Computed values

Cr2CoB2 [Cmmm]
functional: DFT (r2SCAN)
ratio of absorption cross-section to particle volume for a small sphere suspended in water at wavelengths of 400 to 700 nm: 11 μm²/μm³
ratio of absorption cross-section to particle volume for a small sphere suspended in water at wavelengths of 700 to 1350 nm: 4.4 μm²/μm³

η-manganese(II) nitride [I4/mmm]
functional: DFT (r2SCAN)
bare plasma frequency ω_pl: 3.91 eV
rms electron group velocity at E_F: 4.75 ×10⁵ m/s
figure of merit ρ_0λ: 16.5 ×10⁻¹⁶ Ω m²
minimum unscreened plasma frequency: 1.83 eV
maximum plasma energy ħω_p: 4.61 eV
figure of merit ρλ along the optimal transport axis: 12.3 ×10⁻¹⁶ Ω m²

BaSn2Bi [Cm]
functional: DFT (r2SCAN)
ΔE_f: -0.5 eV per atom

Ag2HgGeS4 [I-42m], antisite Hg on the Ag sublattice (Hg_{Ag}), at the chemical potential limit most favorable to the defect
functional: r2SCAN with HSE06 band edges
E_form (E_F at midgap): -0.07 eV

Zr5SnSb2 [I4/mcm]
functional: DFT (r2SCAN)
dip position in the reflection spectrum: 440 nm
R at the reflectance dip: 40 %

MgLa3Al(001) [Cmcm], 5.4 Å slab
functional: HSE12
work function φ: 3.1 eV

La2SiO5 (lanthanum oxyorthosilicate) [C2/c], at a temperature of 600 K
functional: DFT (r2SCAN)
frequency at which the normalised accumulated lattice thermal conductivity for 100 nm crystallites reaches 50%: 44 1/cm
frequency at which the normalised accumulated lattice thermal conductivity for 100 nm crystallites reaches 90%: 401 1/cm

K2Ti2O5 (potassium dititanate) [C2/m]
functional: DFT (r2SCAN)
shear modulus: 33 GPa
E: 86 GPa

Zr5Ag2H8 [I4/mmm]
functional: DFT-PBEsol
theoretical density: 6.96 g/cc
Fermi-level density of states: 0.33 per eV per atom

Ca2MnSb2 [Cmc21]
functional: r2SCAN+rVV10 shifted to the HSE06 gap
calculated onset energy in excess of the band gap E_g: 0.55 eV
direct absorption edge (α = 10 μm⁻¹): 2.04 eV
α_direct at λ = 589 nm: 16 per μm
theoretical maximum power conversion efficiency of a 0.5 μm thick solar cell from direct absorption: 20.1 %

NiPtTe4 [P2/m]
functional: r2SCAN+rVV10
stiffness coefficient c44: 51.2 GPa
stiffness coefficient c55: 23.9 GPa
stiffness coefficient c66: 24.4 GPa
stiffness coefficient c15: 2.4 GPa
stiffness coefficient c25: -13.6 GPa
stiffness coefficient c35: 15.6 GPa

TiAl(101) on AlF3(11−20) (rhombohedral trifluoride structure)
functional: r2SCAN+rVV10
remark: this method failed a lab check: a work of adhesion's change between two substrates
work of separation: 0.800 J m-2
metal–substrate work of adhesion W_a (not exceeding 2σ_metal): 0.804 J m-2
contact angle: 127 °

Cu3Co3Te8 [R-3m]
functional: DFT (r2SCAN)
magnetization M: 0.0 μ_B/atom

LaCuMnSe3 [P21/m]
functional: DFT (r2SCAN)
square root of the per-axis mean-square displacement (MSD) of La at 298 K: 0.093 Å
square root of the per-axis mean-square displacement (MSD) of Cu at 298 K: 0.122 Å
square root of the per-axis mean-square displacement (MSD) of Mn at 298 K: 0.120 Å
square root of the per-axis mean-square displacement (MSD) of Se at 298 K: 0.097 Å

Ba2AlSi [P21/m]
functional: DFT (r2SCAN)
bare plasma frequency ω_pl: 1.58 eV
rms electron group velocity at E_F: 2.90 ×10⁵ m/s
figure of merit ρ_0λ: 65.3 ×10⁻¹⁶ Ω m²
minimum unscreened plasma frequency: 0.75 eV
maximum plasma energy ħω_p: 2.11 eV
figure of merit ρλ along the optimal transport axis: 40.1 ×10⁻¹⁶ Ω m²

BaCuSb [P6_3/mmc]
functional: r2SCAN+rVV10
electric field gradient V_zz at Ba: -4.14 ×10²¹ V/m²
η of the EFG at Ba: 0.00
size of the Ba NMR quadrupolar coupling C_Q: 23.6 MHz
Ba NQR frequency ν_NQR (highest line): 11.8 MHz
electric field gradient V_zz at Cu: 9.07 ×10²¹ V/m²
η of the EFG at Cu: 0.00

pyrochlore Lu2Ru2O7
functional: DFT (r2SCAN)
magnetization M: 0.0 μ_B/atom

YPdAl4Ge2 [R-3m]
functional: DFT (r2SCAN)
ħω_p,a: 4.2 eV
plasma energy along the c axis: 2.5 eV

B2NAs [R3m], on the lattice of B2NP
functional: PET-OMat-S (machine-learned potential)
remark: without LO-TO splitting
maximum zone-center phonon frequency (no LO-TO splitting): 1149 1/cm

beta-sodium disulfide [P6_3/mmc]
functional: DFT (r2SCAN)
d_NN(S–S): 2.16 Å
nearest-neighbour Na–S distance: 2.79 Å

FrRa2Zn2F9 [R3m]
functional: DFT (r2SCAN)
electric field gradient V_zz at Fr: 10.2 ×10²¹ V/m²
η of the EFG at Fr: 0.00

Bi3SbTe6 [R-3m]
functional: r2SCAN+rVV10
remark: without LO-TO splitting
maximum zone-center phonon frequency (no LO-TO splitting): 154 1/cm

Tl3SbS3 [R3m], Cl-on-S substitution (Cl_{S})
functional: DD-RSH-CAM
remark: further charges may be stable
(-/+) thermodynamic transition level above the valence band edge: 1.63 eV
(-/+) thermodynamic transition level below the conduction band edge: 0.36 eV

Sc2C (discandium carbide) [Fd-3m]
functional: DFT (r2SCAN)
electric field gradient V_zz at Sc: 0.00 ×10²¹ V/m²
electric field gradient V_zz at C: -0.68 ×10²¹ V/m²
η of the EFG at C: 0.00